Crystal & Space group & Theory & Co 3d orbital occupancy per atom & Occupied Co 3d band center relative to the Fermi level [eV] & N 2p orbital occupancy per atom & Occupied N 2p band center relative to the Fermi level [eV] \\
\hline
SrCoN (strontium cobalt nitride) & Pnma & r2SCAN meta-GGA & 7.6 & -2.59 & 4.5 & -3.76 \\